{"compound": "Ba₃Nb₂O₇", "space_group": "I4/mmm", "method": "r²SCAN", "remark": "without scattering by electrons; metallic, and in good metals electrons carry most of the heat; the lattice part leaves out scattering by electrons, so may be too high", "electronic thermal conductivity by Wiedemann Franz at 300 K [W/(m K)]": 36.00, "lattice thermal conductivity along a at 300 K by the Boltzmann equation in r2SCAN [W/(m K)]": 7.10, "lattice thermal conductivity along b at 300 K by the Boltzmann equation in r2SCAN [W/(m K)]": 7.10, "lattice thermal conductivity along c at 300 K by the Boltzmann equation in r2SCAN [W/(m K)]": 3.51, "mean lattice thermal conductivity with one isotope of each element at 300 K by the Boltzmann equation in r2SCAN [W/(m K)]": 5.92, "lattice thermal conductivity in its best direction at 300 K by the Boltzmann equation in r2SCAN [W/(m K)]": 7.10}